4H-SiC [P63mc, No. 186], gallium–carbon complex (Ga_Si–C_Si) | HSE06 | complex binding energy (positive if bound) for E_F at the VBM 0.29 eV | complex binding energy (positive if bound) for E_F at midgap 0.07 eV | complex binding energy (positive if bound) for E_F at the CBM 0.07 eV | complex binding energy (positive if bound) for neutral defects 0.29 eV
ordered Hf0.5Zr0.5O2 [Pc, No. 7], lanthanum–fluorine complex (La_Hf–F_O), compositionally ordered alloy | HSE06 (remark: the host may rearrange around F_O–La_Hf(+2); the host may rearrange around La_Hf(+2)) | complex binding energy (positive if bound) for Fermi level at the host's own trapped hole's level 0.04 eV